Within PBEsol+U+V (U and V by linear response), MnNiO2 (R-3m, No. 166) (element: Mn) is found to have a largest magnetic moment on any atom calculated with PBEsol+U+V of 4.22 μ_B.